* Hg-1212 (Ba2CaCu2HgO6), (101) slab, outermost layer CuO, subsurface Ba: r²SCAN empty surface states below conduction bottom 0.29 eV, tensile surface stress averaged over directions 0.6 N/m
* triclinic ordered Hf0.875Zr0.125O2 (P-1, triclinic), (100) slab, outermost layer 2 O, subsurface 2 O and HfZrO2: r²SCAN empty surface states below conduction bottom 0.15 eV, tensile surface stress averaged over directions -0.1 N/m
* Ba2Cu2O3 (C2/m), (001) surface, ending in O over Ba: r²SCAN (remark: The ionisation energy lies outside the usual range, so it may be wrong) empty surface states below conduction bottom 1.64 eV, tensile surface stress averaged over directions -0.6 N/m
* monoclinic Zn2Ge2AsP3 (C2, monoclinic), (001) slab, outermost layer half a plane of As, subsurface Zn: r²SCAN empty surface states below conduction bottom 0.46 eV, tensile surface stress averaged over directions 2.7 N/m
* monoclinic OsSbS (P2_1/c, monoclinic), (100) slab, outermost layer Sb, subsurface Os: r²SCAN empty surface states below conduction bottom 1.23 eV, tensile surface stress averaged over directions 1.2 N/m
* double perovskite Ca2NiWO6, (001) slab, outermost layer half a plane of Ca2O2, subsurface 2 O: r2SCAN+U empty surface states below conduction bottom 0.52 eV, tensile surface stress averaged over directions 0.9 N/m